DFT results

Within PET-OMAD-S+D3(BJ) (machine-learned potential), trigonal HgZnSTe (#156) is found to have a unit-cell volume of 101.5 Å³ and a number of formula units Z of 1.
Within r2SCAN, orthorhombic Lu2NiSn6 (#65) is found to have a unit-cell volume of 421.4 Å³ and a number of atoms in the cell of 18.
Within MACE-MPA-0 (machine-learned potential), tetragonal MnFeNi2 (#119) (remark: not the ground state) is found to have a unit-cell volume of 93.13 Å³ and a number of formula units Z of 2.
monoclinic Zn3Cd3S2SeTe3 (#8) was studied in HSE06, where its unit-cell volume (Z = 2) equals 663.2 Å³ and its volume per atom equals 27.63 Å³.
monoclinic CdHg3SeSTe2 (#8) was studied in MACE-MPA-0 (machine-learned potential), where its unit-cell volume equals 525.0 Å³ and its number of atoms in the cell equals 16.
tetragonal AgCuSn (#139) was studied in PBEsol, where its unit-cell volume equals 214.0 Å³, its number of atoms in the cell equals 12 and its volume per atom equals 17.84 Å³.
Within MACE-MPA-0 (machine-learned potential), trigonal YCuOTe (#156) is found to have a unit-cell volume (Z = 1) of 85.73 Å³.
Within HISS, inverse perovskite Sr3SnO is found to have a unit-cell volume of 135.2 Å³, a number of formula units Z of 1 and a volume per atom of 27.05 Å³.
Within PET-OMAD-S (machine-learned potential), hcp molybdenum is found to have a unit-cell volume of 31.21 Å³, a number of atoms in the cell of 2 and a volume per atom of 15.60 Å³.
Within PBEsol, hexagonal Sc3PtGa5 (#189) is found to have a unit-cell volume (Z = 1) of 155.0 Å³.
tetragonal Sc2S (#129) was studied in r2SCAN, where its unit-cell volume (Z = 2) equals 123.1 Å³.
Within r2SCAN, orthorhombic lanthanum lutetium oxide is found to have a unit-cell volume of 292.6 Å³, a number of atoms in the cell of 20 and a volume per atom of 14.63 Å³.
hexagonal tin(IV) oxide (#180) was studied in PBE+D3(BJ), where its unit-cell volume (9 atoms) equals 206.6 Å³ and its volume per atom equals 22.95 Å³.
hexagonal LiWN2 (#194) was studied in vdW-DF3-opt2, where its unit-cell volume (8 atoms) equals 76.56 Å³.
monoclinic BaAgBr3 (#12) was studied in PET-OMat-S (machine-learned potential), where its unit-cell volume equals 709.2 Å³ and its number of formula units Z equals 4.
orthorhombic TaMoGeSi3 (#38) was studied in PET-OMAD-S (machine-learned potential), where its unit-cell volume (12 atoms) equals 170.6 Å³ and its volume per atom equals 14.22 Å³.
BaSrSnBiO6 (F-43m) was studied in PBEsol, where its unit-cell volume equals 604.1 Å³ and its number of formula units Z equals 4.
monoclinic Fe2PdCo6 (#12) was studied in PBEsol, where its unit-cell volume (Z = 2) equals 200.6 Å³.
Within PBE, tetragonal Ru4Ir (#139) is found to have a unit-cell volume (10 atoms) of 139.5 Å³.
Within PBEsol, HfPdGeSi (Pmn21) is found to have a unit-cell volume (Z = 2) of 135.8 Å³.
Within PET-MAD-S 1.6 (machine-learned potential), monoclinic Ba2AlIn3Se4Te4 (#6) is found to have a unit-cell volume (14 atoms) of 489.9 Å³ and a volume per atom of 34.99 Å³.
tetragonal Bi2IrMnO6 (#99) was studied in PBE, where its unit-cell volume (Z = 1) equals 132.7 Å³ and its volume per atom equals 13.27 Å³.
Within PBEsol, rhombohedral GaAl2B2P5 (#160) is found to have a unit-cell volume (hexagonal axes) of 500.3 Å³ and a number of atoms in the cell of 30.
LuSi (Cmcm) was studied in r2SCAN, where its unit-cell volume (8 atoms) equals 159.5 Å³ and its volume per atom equals 19.94 Å³.